r²SCAN+rVV10 run on In3Se2S2 (C2/m) finished: unit-cell volume (28 atoms) = 688.8 Å³
vdW-DF-C09 run on chalcopyrite GaAgS2 (I-42d) finished: unit-cell volume (16 atoms) = 344.8 Å³
r²SCAN-L run on TcRb2CsO4 (I-4) finished: unit-cell volume = 352.7 Å³, number of formula units Z = 2
r2SCAN meta-GGA run on Ti2Ta5Mo2Hg2B16 (R-3m) finished: unit-cell volume (hexagonal axes) = 817.3 Å³, number of atoms in the cell = 81, volume per atom = 10.09 Å³
DFT (PBEsol) run on Sn2CuAgNi4 (P4/mmm) finished: unit-cell volume (8 atoms) = 107.8 Å³
PET-OMat-S (machine-learned potential) run on TiHf4GeSi2O16 (P-4m2) finished: unit-cell volume (24 atoms) = 276.8 Å³, volume per atom = 11.54 Å³
r²SCAN+rVV10 run on KBaAg2Te4 (I4mm) finished: unit-cell volume (16 atoms) = 490.9 Å³
PET-OMat-S (machine-learned potential) run on isoferroplatinum (FePt3) (remark: not the ground state) finished: unit-cell volume = 59.62 Å³, number of atoms in the cell = 4
DFT (PBEsol) run on Al2TiN3 (Pmmn) finished: unit-cell volume = 103.9 Å³, number of formula units Z = 2
r²SCAN+rVV10 run on W2TaS2Se4 (P3m1) finished: unit-cell volume (Z = 1) = 183.0 Å³, volume per atom = 20.33 Å³
MACE-MPA-0 (machine-learned potential) run on ScCuO2 (C2/m) finished: unit-cell volume = 104.9 Å³, number of formula units Z = 2
r2SCAN meta-GGA run on Sn2Pt2Mg (C2/m) finished: unit-cell volume = 219.7 Å³, number of atoms in the cell = 10, volume per atom = 21.97 Å³
DFT (PBE) run on In4PAs2Sb (Pmm2) finished: unit-cell volume = 243.1 Å³, number of formula units Z = 1
DFT (PBE) run on Al2PSb (P3m1) finished: unit-cell volume = 100.8 Å³, number of formula units Z = 1, volume per atom = 25.19 Å³
optB88-vdW run on Hg4CdSe3Te2 (Cm) finished: unit-cell volume = 654.5 Å³, number of atoms in the cell = 20
PET-MAD-S 1.6 (machine-learned potential) run on NaY2Zn8In (Pmm2) finished: unit-cell volume (12 atoms) = 223.5 Å³
r²SCAN+rVV10 run on AlNaS2 (I-42d) finished: unit-cell volume = 353.8 Å³, number of atoms in the cell = 16
r²SCAN+rVV10 run on In3SbS6 (P21/m) finished: unit-cell volume (20 atoms) = 459.4 Å³
r2SCAN meta-GGA run on AuLaAs (P3m1) finished: unit-cell volume (Z = 1) = 72.14 Å³
AM05 run on Ni3Pt5Ir (P31m) finished: unit-cell volume (9 atoms) = 121.3 Å³
DFT (PBEsol) run on AlGa2PSb2 (Cm) finished: unit-cell volume (Z = 2) = 310.5 Å³
CHGNet 0.3.0 (machine-learned potential) run on FeCoPdNi (P2/m) finished: unit-cell volume = 49.05 Å³, number of formula units Z = 1
PBE+U run on Sn3NiSr5O12 (P31m) finished: unit-cell volume = 310.0 Å³, number of formula units Z = 1
r²SCAN+rVV10 run on OsOF3 (Cmcm) finished: unit-cell volume (20 atoms) = 231.0 Å³
PBE+D3(BJ) run on BiSbSeTe2 (Cm) finished: unit-cell volume = 305.4 Å³, number of atoms in the cell = 10
SCAN run on alpha-GaN finished: unit-cell volume = 45.58 Å³, number of atoms in the cell = 4, volume per atom = 11.40 Å³
r2SCAN meta-GGA run on Ga2Mn6LiGe4 (Amm2) finished: unit-cell volume = 391.8 Å³, number of atoms in the cell = 26
r2SCAN meta-GGA run on Ni2Si3P5 (Imm2) finished: unit-cell volume (Z = 2) = 339.2 Å³
DFT (PBE) run on Nb3Ta3C2N4 (C2) finished: unit-cell volume = 282.8 Å³, number of atoms in the cell = 24, volume per atom = 11.78 Å³
rSCAN run on YGa6 (Pm-3m) finished: unit-cell volume = 202.4 Å³, number of atoms in the cell = 7
DFT-LDA run on MoTaS4 (Pmma) finished: unit-cell volume = 210.1 Å³, number of atoms in the cell = 12
r2SCAN meta-GGA run on AgPtLa (Pnma) finished: unit-cell volume (Z = 4) = 272.3 Å³, volume per atom = 22.69 Å³